Calculated properties

When neutral Va(V) in vanadium dioxide(A) [P4/ncc] (V-rich conditions) is calculated with r2SCAN+U, the Δμ_tot is 3 μB.

We ran r2SCAN+rVV10 on a neutral Te vacancy in TlBiTe2 [R-3m] (Te-rich) and found that its Δμ_tot is 0.0 μB.